{"compound": "Na2CS3", "space_group": "C2/c", "method": "DFT (r2SCAN)", "isochoric heat capacity CV at T = 50 K [J/(mol K)]": 44.4, "isochoric heat capacity CV at T = 100 K [J/(mol K)]": 81.0, "isochoric heat capacity CV at T = 200 K [J/(mol K)]": 110.4, "isochoric heat capacity CV at T = 298 K [J/(mol K)]": 124.2, "isochoric heat capacity CV at T = 600 K [J/(mol K)]": 141.0, "isochoric heat capacity CV at T = 1000 K [J/(mol K)]": 146.4}